{"formula": "Y₄InGa", "sg": "#11", "xc": "r²SCAN", "formation energy [eV/atom]": -0.5}
{"formula": "Sn₅TeS₄", "sg": "#12", "xc": "r²SCAN + spin-orbit coupling", "remark": "The undoped crystal's own electrons and holes change the coefficient by 10 μV/K or more up to 10¹⁹ per cm³ at 300 K, up to 10¹⁹ at 600 K and up to 10²⁰ at 900 K, and the second set's often at heavier doping and lower temperature too. Those values hang on the gap, and on giving electrons and holes the same relaxation time. r2SCAN can close a real gap. HSE06 gives these bands no gap", "undoped Seebeck coefficient (best conducting, 300 K) [μV/K]": -16, "undoped Seebeck coefficient (second, 600 K) [μV/K]": 28, "undoped Seebeck coefficient (second, 900 K) [μV/K]": 32}
{"formula": "Sc10CuAu", "sg": "I4/mmm", "xc": "PBEsol+SOC", "density of states within about 0.4 eV of the Fermi level [states/eV per atom]": 1.634, "largest spin moment on one atom [μB]": 0.211, "largest orbital moment on one atom, in size [μB]": 0.004}
{"formula": "La₂CuSn₆", "sg": "#38", "xc": "MS-PBEl", "remark": "doubtful", "density of states within about 0.2 eV of the Fermi level [states/eV per atom]": 0.218}
{"formula": "ScGeTe₃", "sg": "#11", "xc": "r²SCAN+rVV10", "volume [Å³/atom]": 29}
{"formula": "Ba₂Sr₃O(O₂)₄", "sg": "#12", "case": "(1 0 2̄)-oriented surface", "xc": "r²SCAN", "surface energy [J/m2]": 0.3}
{"formula": "Cs₃AgO₂", "sg": "#58", "xc": "r²SCAN+rVV10", "elastic constant (C11) [GPa]": 26.6, "elastic constant (C12) [GPa]": 23.6, "elastic constant (C13) [GPa]": 18.9, "elastic constant (C22) [GPa]": 36.9, "elastic constant (C23) [GPa]": 21.1, "elastic constant (C33) [GPa]": 37.8}
{"formula": "SrMgIn₂O₅", "sg": "#58", "xc": "r²SCAN", "volume [Å³/atom]": 13}